DFT results

Compound  Symmetry  Theory  Reflectance (450 nm) [%]  Reflectance (550 nm) [%]  Reflectance (633 nm) [%]  Reflectance (650 nm) [%]
Ti2Pd3Pt3  P63/mmc  r²SCAN  66  63  62  62
YPd5Ag2  I4/mmm  r²SCAN  51  57  57  57
Rh6Zn5Ge  Cmmm  r²SCAN  50  51  48  48
Sr3Ag2  R-3  r²SCAN  59  62  69  69